DFT results

Formula; Symmetry; Theory; Result
tetragonal Zr2Pd2AgAuIn2; P-4m2; r2SCAN meta-GGA; "imaginary dielectric function ε2 (interband only) at 3 eV 13; imaginary dielectric function ε2 (interband only) at 5 eV 12"
La3Ni8Ag; R3m; r2SCAN meta-GGA; "imaginary dielectric function ε2 (interband only) at 3 eV 15; imaginary dielectric function ε2 (interband only) at 5 eV 8.7"
rhombohedral Zr2VMn3; R-3m; r2SCAN meta-GGA; "imaginary dielectric function ε2 (interband only) at 0.5 eV 67; imaginary dielectric function ε2 (interband only) at 0.75 eV 43; imaginary dielectric function ε2 (interband only) at 1 eV 33; imaginary dielectric function ε2 (interband only) at 1.25 eV 29; imaginary dielectric function ε2 (interband only) at 1.5 eV 25; imaginary dielectric function ε2 (interband only) at 2 eV 22"
tetragonal Zr5Ru4In; P4/mmm; r2SCAN meta-GGA; "imaginary dielectric function ε2 (interband only) at 0.5 eV 94; imaginary dielectric function ε2 (interband only) at 0.75 eV 53; imaginary dielectric function ε2 (interband only) at 1 eV 45; imaginary dielectric function ε2 (interband only) at 1.25 eV 30; imaginary dielectric function ε2 (interband only) at 1.5 eV 33; imaginary dielectric function ε2 (interband only) at 2 eV 25"
monoclinic PtAgAu; C2/m; r2SCAN meta-GGA; "imaginary dielectric function ε2 (interband only) at 3 eV 11; imaginary dielectric function ε2 (interband only) at 5 eV 4.9"
hexagonal Cu3Zn2Si; P6_3/mmc; r2SCAN meta-GGA; "imaginary dielectric function ε2 (interband only) at 0.5 eV 35; imaginary dielectric function ε2 (interband only) at 0.75 eV 25; imaginary dielectric function ε2 (interband only) at 1 eV 20; imaginary dielectric function ε2 (interband only) at 1.25 eV 31; imaginary dielectric function ε2 (interband only) at 1.5 eV 37; imaginary dielectric function ε2 (interband only) at 2 eV 36"
monoclinic BiRhTe; P2_1/c; r2SCAN meta-GGA; "imaginary dielectric function ε2 (interband only) at 0.5 eV 6.8; imaginary dielectric function ε2 (interband only) at 0.75 eV 12; imaginary dielectric function ε2 (interband only) at 1 eV 20; imaginary dielectric function ε2 (interband only) at 1.25 eV 23; imaginary dielectric function ε2 (interband only) at 1.5 eV 23; imaginary dielectric function ε2 (interband only) at 2 eV 26"
tetragonal BiO2; I4/m; r2SCAN meta-GGA; "imaginary dielectric function ε2 (interband only) at 0.5 eV 20; imaginary dielectric function ε2 (interband only) at 0.75 eV 3.7; imaginary dielectric function ε2 (interband only) at 1 eV 0.99; imaginary dielectric function ε2 (interband only) at 1.25 eV 0.48; imaginary dielectric function ε2 (interband only) at 1.5 eV 0.15; imaginary dielectric function ε2 (interband only) at 2 eV 0.59"